We ran r2SCAN+rVV10 on C$_8$H$_{10}$K$_4$O$_{13}$ (space group #5) and found that its bulk modulus is 29 GPa.

When tantalum dioxide fluoride (space group #74) is calculated with r2SCAN meta-GGA, the shear modulus is 88.3 GPa, the Young's modulus is 229 GPa, the Poisson ratio is 0.30, the density is 6.35 g/cm³, the hydrostatic bulk modulus is 184 GPa and the universal anisotropy index is 3.2. In experiments on TaO2F (Pm-3m), the bulk modulus is 36 GPa.